Simulation summary

r2SCAN with HSE06 band edges run on La3CuSiS7 (P63), Mg_La defect (remark: further charges may be stable) finished: no. of unpaired electrons for defect charge +1 = 0.00, no. of unpaired electrons for defect charge 0 = 1, no. of unpaired electrons for defect charge -1 = 0.00